Computed values

intermetallic Lu$_{2}$Pt [Pnma] | r2SCAN | unscreened intraband plasma energy 2.49 eV | minimum unscreened plasma energy over polarizations 1.75 eV | lowest-energy plasmon 13.88 eV | opaque-surface solar absorptance α$_{sol}$ 48 % | daylight transmission at 10 nm thickness 28 % | spectral width of the hyperbolic regime 0.00 eV
intermetallic SrCu$_{2}$In$_{2}$ [C2/m] | r2SCAN | unscreened intraband plasma energy 5.34 eV | minimum unscreened plasma energy over polarizations 4.71 eV | lowest-energy plasmon 10.86 eV | −ε$_{1}$/ε$_{2}$ at 633 nm 0.59 | opaque-surface solar absorptance α$_{sol}$ 36 % | daylight transmission at 10 nm thickness 39 %
ordered Ba$_{0.5}$Sr$_{0.5}$Pd$_{2}$Ge [P-6m2] | r2SCAN | unscreened intraband plasma energy 5.84 eV | minimum unscreened plasma energy over polarizations 0.98 eV | lowest-energy plasmon 10.39 eV | −ε$_{1}$/ε$_{2}$ at 633 nm 0.39 | opaque-surface solar absorptance α$_{sol}$ 39 % | daylight transmission at 10 nm thickness 48 %
intermetallic YNiPt [P-62m] | r2SCAN | unscreened intraband plasma energy 2.99 eV | minimum unscreened plasma energy over polarizations 2.45 eV | lowest-energy plasmon 11.86 eV | −ε$_{1}$/ε$_{2}$ at 633 nm 0.05 | opaque-surface solar absorptance α$_{sol}$ 40 % | daylight transmission at 10 nm thickness 21 %